Q: What does r2SCAN with HSE06 band edges give for F_Se in Be2ZnSe3 (No. 9) (crystallographic site 4a located at 0.14, 0.1, 0.39)?
A: The emission linewidth at 300 K for electron capture by the 0 charge state is 0.58 eV.